Computed values

Calculations on InHf5S8 (C2/m) with r²SCAN yield a volume of 21.4 Å³/atom.